Within r2SCAN+rVV10, AlGaAs₂(112) [zincblende (110)] on top of CdSiAs₂(110), coincidence cell 3 is found to have a work of separation (WoS) of 1.61 J/m2, a shortest interfacial contact distance of 2.40 Å and a dipole at the interface of 0.08 eV.
C₁₄H₁₄Br₂N₆O in P-1 was studied in r2SCAN+rVV10, where its hole effective mass at 15° from the c axis equals 9.1 m0, its hole effective mass mh* at 23° from the b* axis equals 9.5 m0 and its mh* (3° from a*) equals 39 m0.
Within r2SCAN meta-GGA, CaWO4 in I41/a is found to have a NN W–O separation of 1.79 Å and a NN Ca–O separation of 2.44 Å.
Within r2SCAN meta-GGA, interstitial F in Hf5O2N5 in C2/m is found to have a single-atom fluorine binding energy in the host of 1.71 eV, a lattice volume expansion due to a single fluorine interstitial of 7.2 Å^3 and a M_tot(host cell + one F atom) − M_tot(host cell) of 0.00 Bohr magnetons.